Formula	Symmetry	Case	Functional	Remark	Result
Y2Ni3CuGa4	P-4m2	-	DFT (r2SCAN)	-	shear modulus of elasticity 30.8 GPa; E-modulus 85.0 GPa; Poisson's ratio σ 0.38; theoretical density 7.14 g/cm³; bulk modulus 117 GPa; universal anisotropy 1.4
AgTaO3	R-3c	point defect Vac_O, equilibrated with the crystal's decomposition phases	r²SCAN with HSE06 band edges	further charges may be stable	ΔHf (EF = E_VBM + Eg/2) 2.40 eV
Ni3As2Te2	C2/m	-	DFT (PBEsol)	-	atomic volume 17.1 Å^3/atom
Zr2AuAl	Pmmm	-	DFT (r2SCAN)	-	product of resistivity and electron mean free path along the least favourable axis 21.4 ×10⁻¹⁶ Ω m²
Sr2Al3Si4	Cmce	-	DFT (r2SCAN)	-	interband ε2 at 3 eV 20; interband ε2 at 5 eV 6.5
Cs3Tb2Br9	R-3c	for T = 300 K	r²SCAN+rVV10	-	Λ_median of heat-carrying phonons 4.5 nm; κ-weighted median phonon speed 1.2 km s⁻¹; median relaxation time of heat-carrying phonons 3.7 ps
CuHg2InSe4	Cm	-	hybrid DFT (HSE06)	-	computed band gap Eg 0.24 eV
KAgPuCl5	C2/c	-	r²SCAN+U	-	computed minimum direct band gap 1.87 eV; computed Eg (with SOC) 1.73 eV
Y3Sc3IrSi2	P-62m	-	DFT (r2SCAN)	-	EFG Vzz (Si) 0.21 ×10²¹ V/m²; silicon electric field gradient (EFG) asymmetry parameter 0.00
La3Ni6Zn2	Im-3m	-	DFT (r2SCAN)	-	interband ε2 at 3 eV 14; interband ε2 at 5 eV 8.1
Ba2P2TeO9	P-1	-	r²SCAN+rVV10	-	ΔHf -2.66 eV/atom
Zr0.5Hf0.5CuSi2	P4/nmm	random solid solution	DFT (r2SCAN)	-	atomic volume 15.2 Å^3/atom
In(SeO3)F	P-1	-	DFT (r2SCAN)	-	average electron effective mass 0.84 mₑ
CdZn3Se4(100) surface	P-43m	terminated by half a layer of Zn over 2 Se, from the bulk band edges	hybrid DFT (HSE06)	-	CBM depth below vacuum 3.89 eV
Na3In3RhO8	R-3m	-	r²SCAN+SOC	-	anisotropy constant K -3.01 MJ/m³; magnetocrystalline energy -3.6 meV per magnetic atom; total spin magnetisation (μ₀M_spin) 0.06 T
Y2TaRu5Si2	P4/mbm	-	DFT (r2SCAN)	-	ΔHf -0.73 eV/atom
K2InLiTeSe	I212121	-	DFT (PBEsol)	-	lowest ω_opt(Γ) (< 0 if imaginary) -102.0 cm-1
C11H17N3O3	Pc	-	r²SCAN+rVV10	-	elastic stiffness C11 17.5 GPa; elastic stiffness C12 8.9 GPa; elastic stiffness C13 12.9 GPa; elastic stiffness C22 25.0 GPa; elastic stiffness C23 15.3 GPa; elastic stiffness C33 26.7 GPa
BaSr3O4	Cmmm	-	DFT (r2SCAN)	-	average electron effective mass 0.56 mₑ
CsReF8	P4/nmm	-	DFT (r2SCAN)	-	Re quadrupolar coupling constant CQ (absolute value) 1121 MHz; highest-frequency Re NQR line 336 MHz
Sr6HfO8	Fm-3m	-	DFT (r2SCAN)	doubtful	direction-averaged hole mass mh (harmonic mean) 1.420 mₑ
Y4N2Te2S	C2/m	-	DFT (r2SCAN)	-	average electron effective mass 0.77 mₑ
MgCu2	P6_3/mmc	-	DFT (r2SCAN)	-	CIELAB lightness 90; redness (a*) 0.00; CIELAB b* 7; C* 7
MnNbS4	P2/m	-	r²SCAN+SOC	-	Nb orbital moment for magnetization along the b axis -0.010 Bohr magnetons